Formula	Symmetry	Case	Theory	Dopant formation energy ΔE_f at E_F = E_VBM + E_g/2 [eV]
Cd2Zn2PSe2Br	Pc	Li on Zn's site	the study of a defect (r2SCAN+rVV10, against HSE06's band edges, with one trapped carrier's self-interaction removed)	1.34